We ran r2SCAN meta-GGA on Ti5Ga11 (P4mm) and found that its mean Bader atomic volume of titanium is 11.4 Å^3 and its mean Bader atomic volume of gallium is 17.2 Å^3.

We ran r2SCAN shifted to the HSE06 gap on ThAgAsO (P4/nmm) and found that its calculated onset energy in excess of the band gap Eg is 0.31 eV, its energy at which direct absorption first reaches 10 per micrometre is 2.22 eV, its absorption coefficient at 589 nm from direct transitions is 5.2 per μm and its theoretical maximum power conversion efficiency of a 0.5 μm thick solar cell from direct absorption is 8.8 %.

We ran r2SCAN+rVV10 on Na3Sr3GaP4 (P63mc) (at 300 K) and found that its median mean free path of heat carriers is 33 nm, its κ-weighted median phonon speed is 2.7 km s⁻¹ and its median lifetime of heat-carrying phonons is 12 ps.

Experimentally, Be(OH)2 (P212121) has a formation enthalpy of -907.1 kJ/mol (298.15 K). When Be(OH)2 (P212121) is calculated with r2SCAN meta-GGA, the ΔEf is -1.83 eV per atom.

We ran r2SCAN + SOC on NaAuO2 (sodium aurate) (Cmcm) and found that its intrinsic thermopower at 900 K with a scattering rate proportional to the density of states is -745 μV K⁻¹.

We ran HSE06 hybrid DFT on Ca2AgGa (P4/mmm) and found that its calculated bandgap is 0.00 eV.

When Ba9SrTi10O30 (P4) is calculated with PBE+D3, the ΔEf is -3.19 eV per atom.

When AlI2Cl (Cm) is calculated with r2SCAN+rVV10, the conduction-band effective mass is 0.50 m_0.

When MgP2 (P43212) is calculated with r2SCAN meta-GGA (remark: signs depend on the cell's orientation), the piezoelectric constant d14 is 0.5 pC/N.

We ran r2SCAN meta-GGA on Ba2MgNbO6 (Fm-3m) and found that its T_Curie is 132 K, its TMF is 174 K, its Curie–Weiss temperature is 174 K and its spin-wave bandwidth is 865 meV.

When Co3AsO8 (R-3m) (external pressure of 20 GPa) is calculated with r2SCAN-L (remark: doubtful: the average over energy may be far from the value at the Fermi level itself, and can even change the other way), the near-Fermi-level density of states (DOS, window half-width ≈ 0.4 eV) is 0.559 states/eV per atom.

When the (101) facet of ZrTi2Ga4 (I4/mmm) (slab: large) is calculated with r2SCAN meta-GGA, the ΔE_O* (r2SCAN) is -1.70 eV.